{"compound": "m-ZrO2", "system": "Ga on the Zr site paired with Al on the Zr site", "method": "hybrid DFT (HSE06)", "remark": "shallow levels aren't counted", "lowest stable net charge [e]": -2}
{"compound": "β-Si3N4", "space_group": "P6_3/m, hexagonal", "system": "O at an interstitial site paired with a missing Si atom", "method": "hybrid DFT (HSE06)", "remark": "the host may rearrange around v_Si–O_i(-6); v_Si–O_i(-6) may not be converged; v_Si–O_i can rearrange into a lower defect; shallow levels aren't counted", "lowest stable net charge [e]": -6}